First-principles data

| Crystal | Space group | System | Theory | Remark | Result |
|---|---|---|---|---|---|
| Ag2ZnScF7 | Imm2 | - | DFT-r2SCAN | - | formation energy -2.67 eV/atom |
| h-TiAl2 | - | - | DFT-r2SCAN | - | compression modulus 118 GPa |
| Y3Au2Si3 | Cmcm | - | DFT-r2SCAN | - | n(Y 4d) per atom summed over filled states 2.2; band center ε_4d − EF of occupied Y states -2.63 eV; n(Au 5d) per atom summed over filled states 9.5; band center ε_5d − EF of occupied Au states -5.76 eV; n(Si 3p) per atom summed over filled states 3.1; band center ε_3p − EF of occupied Si states -3.30 eV |
| NiGe(010)/Ge(001) contact with N dopant atoms on interfacial Ge sites | - | impurity sheet density 0.78×10¹⁴ cm⁻² | DFT-r2SCAN | another sort of site lies lower; an idealized interface; this method failed its lab check | segregation energy relative to bulk germanium -1.89 eV; interface segregation energy with respect to a bulk-like site in NiGe -1.96 eV |
| ordered Sc0.6In0.4N | Immm | - | DFT-r2SCAN | - | formation energy -1.25 eV/atom |
| YCu4Al8Si | I4/mmm | - | DFT-r2SCAN | - | resistivity–mean free path product along the worst axis 33.3 ×10⁻¹⁶ Ω m² |
| Nb3Te4 | P63/m | - | G0W0@r²SCAN | - | band narrowing at EF from r2SCAN to G0W0 -2 %; occupied quasiparticle bandwidth from one-shot GW on r2SCAN 6.67 eV; G_0W_0(r²SCAN) QP spectral weight Z at the Fermi energy 0.68 |
| K2MgPuCl6 | P21/c | - | r²SCAN+U | - | magnitude of the Pu spin magnetic moment with spin-orbit coupling 5.34 μB; total spin magnetic moment with spin-orbit coupling 5.87 μB per formula unit |
| Nd2BiO2 | Cmce | - | r²SCAN+rVV10 | - | V/N 22.3 A^3/atom |
| La4NiPt3Si4 | C2 | - | DFT-r2SCAN | - | lattice constant a 6.015 Å; b-axis lattice constant 14.45 Å; c-axis lattice parameter 6.016 Å; volumetric mass density 8.335 g/cm^3; mean nearest-neighbor separation 2.640 Å; conventional unit-cell parameter β 90.81 deg |
| G-phase Hf6Co16Ge7 | - | - | DFT-r2SCAN | - | average Bader volume of Hf 14.5 Å3; average Bader volume of Co 12.2 Å3; average Bader volume of Ge 13.9 Å3 |
| La2SnO2S3 (011) | Pnma | La-terminated, with S beneath, from the bulk band edges | DFT-r2SCAN | - | E_vac − E_CBM 2.97 eV |